DFT results

compound  space group  functional  (ρλ)_max (worst transport axis) [×10⁻¹⁶ Ω m²]
Y2Rh5P2  P4/mmm, No. 123  DFT-r2SCAN  21.9
NbVAs  Pnma, No. 62  DFT-r2SCAN  15.8
Y3Rh4Si4  Immm, No. 71  DFT-r2SCAN  37.5
Mg3Al2  Cmmm  DFT-r2SCAN  9.04
LaScCu2  P4/mmm, No. 123  DFT-r2SCAN  13.5
Sc5Au4Al  P4/mmm, No. 123  DFT-r2SCAN  18.6
Y4Ir2InGe4  C2/m, No. 12  DFT-r2SCAN  34.1
Sc5Co4Si10  P4/mbm, No. 127  DFT-r2SCAN  45.5